Simulation summary

Formula; Symmetry; experimental value; Method; Result
β-Li₅AlO₄; -; Li5AlO4 (phase not stated): density = 2.22 g/cm³; HSE06; "computed least direct gap 6.82 eV; density 2.27 g/cm³; energy above competing phases -20 meV/atom"
ordered PbHf₀.₅Ti₀.₅O₃; R3m, #160; -; HSE06; "computed least direct gap 3.95 eV; density 9.18 g/cm³; energy above competing phases 39 meV/atom"
SnTe; Pnma, #62; "SnTe (Fm-3m): band gap = 0.3 eV (0 K); SnTe (cubic, Fm-3m): density = 6.45 g/cm³"; HSEsol; "computed least direct gap 0.77 eV; density 6.58 g/cm³; energy above competing phases 12 meV/atom"
Na₃BN₂; C2/m, #12; -; r2SCAN; computed least direct gap 2.33 eV
LaCuOSe; P4/nmm, #129; band gap = 2.82 eV (tetragonal, direct); r²SCANh; "computed least direct gap 2.61 eV; density 6.80 g/cm³; energy above competing phases -64 meV/atom"
Cs₃LiSi₅; P4mm, #99; -; HSE06; computed least direct gap 1.45 eV
ordered Hg₀.₅Cd₀.₅I₂; P4̄m2, #115; -; HSE06; "computed least direct gap 2.44 eV; computed band gap with spin-orbit coupling 2.10 eV"
beta-Mn₂V₂O₇; -; "density = 3.79 g/cm³ (thortveitite type, pycnometry); Mn2V2O7 (phase not stated): smallest direct gap = 1.75 eV (film, optical direct transition)"; HSE06; "computed least direct gap 2.93 eV; density 3.80 g/cm³"